Simulation summary

FeLaGe3 (space group I4mm), -1.5% equibiaxial strain in (001); PBEsol+DMFT; linear specific heat coefficient γ 6.410 mJ/(mol K²)
Ag2BaS2 (space group I4/mmm); PET-OMAD-S (machine-learned potential); lowest zone-center optical phonon frequency (negative if imaginary) 50.53 cm⁻¹; mean linear expansion coefficient α at 300 K 31.01 ppm/°C; linear thermal expansivity normal to the c-axis at 300 K 22.02 ppm/°C; α_c at 300 K 48.99 ppm/°C; Gruneisen gamma at 300 K 3.060; C_p(300 K) 130.55 J/(mol K)